Simulation summary

formula  space group  theory  remark  result
WO3  #1  DFT-r2SCAN  -  unit cell volume 261.9 Å³; number of formula units Z 4
MgZn2Te3  #119  vdW-DF-C09  -  cell volume V 368.9 Å³; number of formula units Z 2
CaMg2PdPt  #63  N12  -  unit cell volume 406.4 Å³; number of formula units Z 4
TiMoPtSi3  #38  DFT-PBEsol  -  unit cell volume (12 atoms) 171.4 Å³
Nb2Se2S  #11  DFT-r2SCAN  -  unit cell volume 198.6 Å³; number of atoms in the cell 10; volume per atom 19.86 Å³
YAlO3  Pnma  PET-OMat-S (machine-learned potential)  -  cell volume 208.6 Å³; number of atoms in the cell 20
YZr2  R-3m  HISS+SOC  -  volume of the conventional unit cell (hexagonal axes, 9 atoms) 240.6 Å³; volume per atom 26.73 Å³
Na4CdP2  R-3m  r²SCAN+rVV10  -  volume of the unit cell (hexagonal axes, 21 atoms) 544.7 Å³
RbFeIrAs2  #119  PET-OMat-S (machine-learned potential)  -  cell volume (10 atoms) 222.5 Å³
RbAgSiH6  #149  DFT (LDA)  -  unit cell volume 115.9 Å³; number of atoms in the cell 9; volume per atom 12.87 Å³
Pb6SSe2Te3  #5  DFT-PBE  -  unit cell volume (24 atoms) 777.8 Å³
Cu4Zr2Se5S  #8  PET-OMAD-S+D3(BJ) (machine-learned potential)  -  volume of the conventional unit cell 445.7 Å³; number of formula units Z 2
Ru3WNi2Cu2Al8  #69  DFT-r2SCAN  -  unit cell volume (Z = 4) 842.0 Å³; volume per atom 13.16 Å³
Ca2AgSn2  #12  DFT-r2SCAN  -  cell volume (20 atoms) 540.6 Å³
YbNi2Si2  #69  MACE-MPA-0 (machine-learned potential)  -  volume of the conventional unit cell 304.0 Å³; number of atoms in the cell 20
B3N2P  #156  DFT-r2SCAN  -  volume of the conventional unit cell 46.45 Å³; number of formula units Z 1
Ba2ZnTeO6  #225  r²SCANh  -  unit cell volume 536.8 Å³; number of atoms in the cell 40
Sn2SiO6  P21  r²SCAN+rVV10  -  conventional cell volume (Z = 8) 853.9 Å³
double perovskite Ba2InTaO6  -  DFT-r2SCAN  -  volume of the unit cell (40 atoms) 573.2 Å³
ordered ZnSnAs1.5P0.5  #5  N12  -  unit cell volume 388.1 Å³; number of atoms in the cell 16
monoclinic Cu2SiS3  -  DFT-PBEsol  -  unit-cell volume 410.0 Å³; number of formula units Z 4; volume per atom 17.09 Å³
Y4BS3  #65  DFT-r2SCAN  -  unit cell volume 335.5 Å³; number of formula units Z 2
Ag16In15RuTe24Se8  #1  r²SCAN+rVV10  -  unit cell volume 2018 Å³; number of formula units Z 1; volume per atom 31.53 Å³
K3LiSiO4  P21/c  DFT-r2SCAN  -  unit cell volume (72 atoms) 1094 Å³
La2Th2Ir6O19  #5  DFT-r2SCAN  -  unit cell volume 719.8 Å³; number of atoms in the cell 58
Mo6Cr7  #166  MACE-MPA-0 (machine-learned potential)  -  unit cell volume (hexagonal axes) 533.6 Å³; number of atoms in the cell 39
Ni6TiSi2Ge2  #38  HSEsol  -  unit cell volume (Z = 2) 259.9 Å³
IrAl3  #13  DFT-PBEsol  -  volume of the unit cell (Z = 2) 115.4 Å³
face-centered cubic Mg  -  DFT-r2SCAN  -  volume of the unit cell 90.21 Å³; number of atoms in the cell 4; volume per atom 22.55 Å³
Ra2ZnTeO6  R-3m  DFT-r2SCAN  -  unit cell volume (hexagonal axes) 885.6 Å³; number of atoms in the cell 60; volume per atom 14.76 Å³
NbMnN  #109  PET-OMat-S (machine-learned potential)  doubtful: it relaxed to a cell whose proportions differ from the given one's by over 8%  unit cell volume 150.8 Å³; number of formula units Z 4
Na2ZnSiTe4  #82  PET-OMat-S (machine-learned potential)  -  unit cell volume (16 atoms) 545.0 Å³; volume per atom 34.06 Å³